DFT results

With r²SCAN, we obtain for PbHgSe₂ (R3̄m, No. 166) a unit cell volume (hexagonal axes) of 317.6 Å³, a number of formula units Z of 3 and a volume per atom of 26.46 Å³.
With rev-vdW-DF2, we obtain for ZrPt₂S₄Te₂ (C2/m, No. 12) a unit cell volume of 412.2 Å³, a number of formula units Z of 2 and a volume per atom of 22.90 Å³.
With HSE, we obtain for scheelite-type lead tungstate (I4₁/a, No. 88) a unit cell volume (24 atoms) of 366.5 Å³ and a volume per atom of 15.27 Å³.
With PET-OMAD-S (machine-learned potential), we obtain for YInGa₂O₆ (P3̄m1, No. 164) a unit cell volume of 119.4 Å³ and a number of atoms in the cell of 10.